triclinic Cu5TeS2 (P1)
functional: a learned potential, on a structure that the potential relaxed and DFT didn't
volume of the MLFF-optimized structure without DFT optimization: 16.44 Å3/atom
MLFF formation energy E_form of the MLFF-optimised structure without DFT re-optimisation: -0.136 eV/atom
ML-potential decomposition energy (negative if stable, structure relaxed by the potential and not by DFT): 72 meV atom⁻¹

trigonal BiPtSbO6 (P312)
functional: a learned potential, on a structure that the potential relaxed and DFT didn't
volume of the MLFF-optimized structure without DFT optimization: 13.08 Å3/atom
MLFF formation energy E_form of the MLFF-optimised structure without DFT re-optimisation: -1.205 eV/atom
ML-potential decomposition energy (negative if stable, structure relaxed by the potential and not by DFT): 13 meV atom⁻¹